Calculated properties

Task: estimate the r²SCAN result for Ta4Ru5Zn [No. 123] (remark: metallic, and in good metals electrons carry most of the heat).
Answer: bulk modulus divided by modulus of rigidity 3.38, longitudinal acoustic velocity 4.93 km/s, transverse acoustic velocity 2.27 km/s, mean sound speed 2.56 km/s, Debye temperature (ΘD) 307 K and minimum phonon thermal conductivity 0.86 W/m-K